DFT results

At the SCAN+rVV10 level, CaZnAl (space group P4/nmm) shows a volume per atom of 22.1 Å3/atom.
At the GGA-PBEsol level, Ni$_4$Ru$_3$Al (space group Pmmm, No. 47) (-1.5% isotropic strain within the (001) plane) shows a volume per atom of 11.7 Å3/atom.